YBS3O12 in #15 by r2SCAN → energy above hull 0.0 meV/atom, cohesive energy 5.13 eV/atom, density 3.04 g/cm³
AgCrTeO6 in #9 by r2SCAN → energy above hull 59 meV/atom, cohesive energy 4.04 eV/atom, density 5.91 g/cm³, formation energy with spin-orbit coupling -1.178 eV/atom
Cs2SiSe2S in #12 by r2SCAN+rVV10 → energy above hull 0.0 meV/atom, cohesive energy 3.72 eV/atom, density 3.80 g/cm³
C10H18Cl4CoN2O2 in #2 by r2SCAN+rVV10 → energy above hull 138 meV/atom, cohesive energy 4.32 eV/atom, density 1.71 g/cm³
RbNa2NpBr6 in R3 by r2SCAN+rVV10 → energy above hull 56 meV/atom, cohesive energy 3.55 eV/atom, density 4.17 g/cm³, formation energy with spin-orbit coupling -1.837 eV/atom
CdSnCl4 in #10 by r2SCAN+rVV10 → energy above hull 63 meV/atom, cohesive energy 2.93 eV/atom, density 3.81 g/cm³, formation energy with spin-orbit coupling -1.254 eV/atom
SrCaO2 in #123 by r2SCAN → energy above hull 54 meV/atom, cohesive energy 5.43 eV/atom, density 4.25 g/cm³
Na2CuHgBr6 in #1 by r2SCAN+U+rVV10 → energy above hull 53 meV/atom, density 4.68 g/cm³, formation energy with spin-orbit coupling -0.961 eV/atom
C11H5N3O4 in #2 by r2SCAN+rVV10 → energy above hull 509 meV/atom, cohesive energy 5.33 eV/atom, density 1.63 g/cm³
NdSb5O12 in #166 by r2SCAN (remark: 4f levels left out) → energy above hull 0.0 meV/atom, density 6.27 g/cm³, formation energy with spin-orbit coupling -1.847 eV/atom
FeRuO4 in #109 by r2SCAN+U → energy above hull 0.0 meV/atom, density 5.81 g/cm³
RaMn(PO4)F2 in #14 by r2SCAN+U → energy above hull 0.0 meV/atom, density 5.59 g/cm³, formation energy with spin-orbit coupling -2.961 eV/atom